DFT results

Compound; Symmetry; Functional; Result
Y₃Os₄Ga₈; Pm3̄m, cubic; r2SCAN; unit cell volume (Z = 1) 271.2 Å³
Sc₂Zn₃Al; Cm, monoclinic; SG4; "unit cell volume (Z = 2) 206.0 Å³; volume per atom 17.17 Å³"
LiCu₂; Immm, orthorhombic; r2SCAN; "unit cell volume 71.04 Å³; number of formula units Z 2"
Pb4Sb2O; I4/mmm; SevenNet-l3i5 (machine-learned potential); "unit cell volume 410.6 Å³; number of atoms in the cell 14"
hexagonal FeGe; -; MACE-MPA-0 (machine-learned potential); "unit cell volume 85.16 Å³; number of atoms in the cell 6"
Yb₂Ni₂₁B₆; Fm3̄m, cubic; r2SCAN; "unit cell volume 1176 Å³; number of atoms in the cell 116; volume per atom 10.14 Å³"
Al₆P₅As; P3m1, trigonal; GFN1-xTB (tight binding); "unit cell volume 257.4 Å³; number of formula units Z 1; volume per atom 21.45 Å³"
NaPVO₄; C2/c, monoclinic; PBE+U; unit cell volume (Z = 8) 808.6 Å³
Bi7Ti4TaO21; C2; r2SCAN; "unit cell volume (132 atoms) 1727 Å³; volume per atom 13.08 Å³"
BaAs₃; C2/m, monoclinic; r²SCAN+rVV10; "unit cell volume 439.0 Å³; number of formula units Z 4"
In4SiSb2Te; I-42m; r²SCAN+rVV10; "unit cell volume 529.9 Å³; number of atoms in the cell 16"
Li₈Ta₂O₅F₄; P2/m, monoclinic; r²SCAN+rVV10; "unit cell volume 327.6 Å³; number of atoms in the cell 38; volume per atom 8.620 Å³"
LuLaC2; R-3m; r²SCAN+rVV10; "unit cell volume (hexagonal axes) 206.5 Å³; number of atoms in the cell 12"
Ta₂WC; P6₃/mmc, hexagonal; PBE; "unit cell volume 117.3 Å³; number of formula units Z 2; volume per atom 14.66 Å³"
Ta₄AlC₂As; P6̄m2, hexagonal; r2SCAN; "unit cell volume 114.2 Å³; number of formula units Z 1; volume per atom 14.28 Å³"
ScHfRu₂; P4/mmm, tetragonal; PET-OMAD-S (machine-learned potential); "unit cell volume 64.58 Å³; number of atoms in the cell 4; volume per atom 16.14 Å³"